Crystal & Symmetry & Method & Result \\
\hline
TaP & I41md & PET-OMAD-S (machine-learned potential) & cell volume 123.6 Å³; number of atoms in the cell 8; volume per atom 15.45 Å³ \\
SnGe₃O₈ & C2, #5 & MACE-MPA-0 (machine-learned potential) & cell volume 415.9 Å³; number of formula units Z 2 \\
Pb₂SSe & P4/mmm, #123 & DFT-r2SCAN & cell volume 112.5 Å³; number of formula units Z 1 \\
AlIrLi₂ & I4/mmm, #139 & DFT-r2SCAN & cell volume 109.4 Å³; number of atoms in the cell 8 \\
AgCuZnPbSe4 & I-4 & DFT-r2SCAN & cell volume 407.4 Å³; number of formula units Z 2 \\
B₂NP & P-6m2, #187 & DFT (LDA) & cell volume 47.06 Å³; number of formula units Z 1; volume per atom 11.76 Å³ \\
Zr₆Nb & R-3, #148 & DFT-r2SCAN & cell volume (hexagonal axes, 21 atoms) 469.5 Å³; volume per atom 22.36 Å³ \\
Hg₆SSe₅ & R3, #146 & SevenNet-l3i5 (machine-learned potential) & cell volume (hexagonal axes, Z = 3) 1089 Å³ \\